HfMn2Co2Zn [Imm2] (1/1 SL) was studied in PBEsol (remark: not the ground state), where its average distance d_avg from Co to the 6 nearest atoms equals 2.396 Å.